First-principles data

[r2SCAN+rVV10] PbPdF8 (space group P-1): density ρ = 6.05 g/cm³, energy above the convex hull of competing phases = 19 meV per atom, cohesive energy of the solid = 3.19 eV/atom
[r2SCAN+D4] monoclinic trifluorosilane (SiHF₃) (space group P2₁/c): volume = 13.8 A^3/atom